Calculated properties

Hg2In2ZrCl6 (C2/m) / r2SCAN+rVV10 / hole density-of-states effective mass: 0.64 mₑ / N$_{v}$ at 300 K: 1.3e+19 per cm³ / energy separation ΔE to the next valence band: 0.59 eV
CrBrF6 (P21) / r2SCAN+rVV10 / hole density-of-states effective mass: 17 mₑ / N$_{v}$ at 300 K: 1.7e+21 per cm³ / energy separation to the next valence band of the same spin: 0.02 eV
Li$_{2}$(N$_{2}$H$_{4}$)(BH$_{4}$)$_{2}$ (#19) / r2SCAN+rVV10 / hole density-of-states effective mass: 16 mₑ / N$_{v}$ at 300 K: 1.6e+21 per cm³ / energy separation ΔE to the next valence band: 0.00 eV
MnSe$_{5}$ (#10) / r2SCAN+rVV10 / hole density-of-states effective mass: 2.7 mₑ / N$_{v}$ at 300 K: 1.1e+20 per cm³ / energy separation to the next valence band of the same spin: 0.00 eV
C$_{9}$H$_{16}$DyNaO$_{9}$ (#2) / r2SCAN+rVV10 / hole density-of-states effective mass: 14 mₑ / N$_{v}$ at 300 K: 1.3e+21 per cm³ / energy separation ΔE to the next valence band: 0.00 eV
MnPO3F·2H2O (P-1) / r2SCAN+U+rVV10 / hole density-of-states effective mass: 10 mₑ / N$_{v}$ at 300 K: 8.3e+20 per cm³ / energy separation to the next valence band of the same spin: 0.00 eV
Ca$_{2}$HgCl$_{6}$ (#12) / r2SCAN+rVV10 / hole density-of-states effective mass: 5.8 mₑ / N$_{v}$ at 300 K: 3.5e+20 per cm³ / energy separation ΔE to the next valence band: 0.00 eV
C₈H₆CdClN₃O₃S (P2₁) / r2SCAN+rVV10 / hole density-of-states effective mass: 5.2 mₑ / N$_{v}$ at 300 K: 3e+20 per cm³ / energy separation ΔE to the next valence band: 0.06 eV
KRe$_{2}$O$_{4}$F$_{7}$ (#13) / r2SCAN+rVV10 / hole density-of-states effective mass: 9.2 mₑ / N$_{v}$ at 300 K: 7e+20 per cm³ / energy separation ΔE to the next valence band: 0.00 eV
AgAuCl$_{6}$ (#12) / r2SCAN+rVV10 / hole density-of-states effective mass: 3.9 mₑ / N$_{v}$ at 300 K: 1.9e+20 per cm³ / energy separation ΔE to the next valence band: 0.56 eV
HoYSe$_{2}$Br$_{2}$ (#25) / r2SCAN+rVV10 / hole density-of-states effective mass: 1.8 mₑ / N$_{v}$ at 300 K: 6e+19 per cm³ / energy separation ΔE to the next valence band: 0.02 eV
MnGeI$_{4}$ (#12) / r2SCAN+U+rVV10 / hole density-of-states effective mass: 1.5 mₑ / N$_{v}$ at 300 K: 4.5e+19 per cm³ / energy separation to the next valence band of the same spin: 0.24 eV
LiSO$_{3}$Br (#12) / r2SCAN+rVV10 / hole density-of-states effective mass: 5.1 mₑ / N$_{v}$ at 300 K: 2.9e+20 per cm³ / energy separation ΔE to the next valence band: 0.18 eV
C$_{7}$H$_{6}$CuN$_{5}$ (#4) / r2SCAN+rVV10 / hole density-of-states effective mass: 19 mₑ / N$_{v}$ at 300 K: 2.1e+21 per cm³ / energy separation ΔE to the next valence band: 0.00 eV